DFT results

With r2SCAN, we obtain for HfCu$_9$In$_2$ intermetallic (space group R$\bar{3}$m) an energy above the hull (EAH) of 38 meV per atom, a crystal binding energy relative to isolated atoms of 3.91 eV/atom, an electronic density of states at the Fermi level N(E$_F$) of 0.50 per eV per atom, an unrenormalised electronic heat capacity coefficient of 14.2 mJ/(mol K²), a D$_{calc}$ of 9.74 g/cm^3 and an E$_{form}$ (SOC) of -0.058 eV/atom.

Calculations on Cu2K2RbF7 (space group I4/mmm, tetragonal) with r2SCAN yield an energy above the hull (EAH) of 27 meV per atom, a crystal binding energy relative to isolated atoms of 3.82 eV/atom, an electronic density of states at the Fermi level N(E$_F$) of 0.16 per eV per atom, an unrenormalised electronic heat capacity coefficient of 4.6 mJ/(mol K²) and a D$_{calc}$ of 4.04 g/cm^3.